Calculated properties

orthorhombic Hf3Ni2Si3 [Cmcm]
functional: PBEsol
cell volume V: 475.8 Å³
number of formula units Z: 4

Li3Cd [Fm-3m]
functional: PBE
cell volume V: 293.0 Å³
number of formula units Z: 4

cubic HfTiCl6 [Fm-3m]
functional: r2SCAN
cell volume V (32 atoms): 959.3 Å³

NaGdBr4 [P2/c]
functional: r2SCAN
cell volume V: 397.2 Å³
number of atoms in the cell: 12

AgGaOS [P21/c]
functional: HSE06
cell volume V: 299.9 Å³
number of formula units Z: 4
volume per atom: 18.74 Å³

ZnZrF6 [P-31c]
functional: PBEsol
cell volume V: 223.9 Å³
number of atoms in the cell: 16

cubic MgZrIrRh [F-43m]
functional: r2SCAN
cell volume V (Z = 4): 259.3 Å³

rhombohedral Ni3InSnS2 [R-3m]
functional: r2SCAN
cell volume V (hexagonal axes): 336.4 Å³
number of formula units Z: 3